First-principles data

With HSE06 with spin–orbit coupling, we obtain for electrons in Sb4Se3S3 (Pmc21) a thermoelectric power at 900 K and a carrier density of 1e+18 cm⁻³ of -617 μV/K, a thermoelectric power at 900 K and a carrier density of 1e+19 cm⁻³ of -419 μV/K, a thermoelectric power at 900 K and a carrier density of 1e+20 cm⁻³ of -223 μV/K and a thermoelectric power at 900 K and a carrier density of 1e+21 cm⁻³ of -53 μV/K.
Calculations on holes in AgZnGaS3 (Cm) with r2SCAN with spin–orbit coupling yield a thermoelectric power at 900 K and a carrier density of 1e+18 cm⁻³ of 705 μV/K, a thermoelectric power at 900 K and a carrier density of 1e+19 cm⁻³ of 511 μV/K, a thermoelectric power at 900 K and a carrier density of 1e+20 cm⁻³ of 313 μV/K and a thermoelectric power at 900 K and a carrier density of 1e+21 cm⁻³ of 121 μV/K.
With r2SCAN with spin–orbit coupling, we obtain for electron carriers in dipotassium tetrabromopalladate (K2PdBr4) (No. 123) a thermoelectric power at 900 K and a carrier density of 1e+18 cm⁻³ of -662 μV/K, a thermoelectric power at 900 K and a carrier density of 1e+19 cm⁻³ of -471 μV/K, a thermoelectric power at 900 K and a carrier density of 1e+20 cm⁻³ of -276 μV/K and a thermoelectric power at 900 K and a carrier density of 1e+21 cm⁻³ of -97 μV/K.
With r2SCAN with spin–orbit coupling, we obtain for holes in RbNaO (P4/nmm) a thermoelectric power at 900 K and a carrier density of 1e+18 cm⁻³ of 917 μV/K, a thermoelectric power at 900 K and a carrier density of 1e+19 cm⁻³ of 719 μV/K, a thermoelectric power at 900 K and a carrier density of 1e+20 cm⁻³ of 521 μV/K and a thermoelectric power at 900 K and a carrier density of 1e+21 cm⁻³ of 324 μV/K.
With r2SCAN with spin–orbit coupling, we obtain for electron carriers in CdGaSbS (No. 160) (remark: The undoped crystal's own electrons and holes change the coefficient by 10 μV/K or more up to 10¹⁸ per cm³ at 600 K and up to 10¹⁸ at 900 K, and the second set's often at heavier doping and lower temperature too. Those values hang on the gap, and on giving electrons and holes the same relaxation time. r2SCAN usually makes a gap too narrow. HSE06 gives these bands a gap of 0.68 eV) a thermoelectric power at 900 K and a carrier density of 1e+18 cm⁻³ of -139 μV/K, a thermoelectric power at 900 K and a carrier density of 1e+19 cm⁻³ of -201 μV/K and a thermoelectric power at 900 K and a carrier density of 1e+20 cm⁻³ of -86 μV/K.
With HSE06 with spin–orbit coupling, we obtain for holes in yttrium monoaluminate (YAlO3) (No. 62) a thermoelectric power at 900 K and a carrier density of 1e+18 cm⁻³ of 843 μV/K, a thermoelectric power at 900 K and a carrier density of 1e+19 cm⁻³ of 645 μV/K, a thermoelectric power at 900 K and a carrier density of 1e+20 cm⁻³ of 447 μV/K and a thermoelectric power at 900 K and a carrier density of 1e+21 cm⁻³ of 255 μV/K.
With r2SCAN with spin–orbit coupling, we obtain for electron carriers in BaZnZr2N4 (No. 63) (remark: The undoped crystal's own electrons and holes change the coefficient by 10 μV/K or more up to 10¹⁸ per cm³ at 900 K, and the second set's often at heavier doping and lower temperature too. Those values hang on the gap, and on giving electrons and holes the same relaxation time. r2SCAN usually makes a gap too narrow. HSE06 gives these bands a gap of 1.49 eV) a thermoelectric power at 900 K and a carrier density of 1e+18 cm⁻³ of -465 μV/K, a thermoelectric power at 900 K and a carrier density of 1e+19 cm⁻³ of -377 μV/K, a thermoelectric power at 900 K and a carrier density of 1e+20 cm⁻³ of -192 μV/K and a thermoelectric power at 900 K and a carrier density of 1e+21 cm⁻³ of -68 μV/K.
With r2SCAN with spin–orbit coupling, we obtain for electrons in YZnF5 (C2/c) a thermoelectric power at 900 K and a carrier density of 1e+18 cm⁻³ of -568 μV/K, a thermoelectric power at 900 K and a carrier density of 1e+19 cm⁻³ of -370 μV/K and a thermoelectric power at 900 K and a carrier density of 1e+20 cm⁻³ of -183 μV/K.